Calculated properties

According to PBE, tetragonal RbI (space group I4/mmm) has a conventional cell volume of 2926 Å³, a number of formula units Z of 18 and a volume per atom of 81.27 Å³. At the r2SCAN level, monoclinic Ge₅Si₃C₆ (space group Cm) shows a conventional cell volume of 358.7 Å³ and a number of atoms in the cell of 28.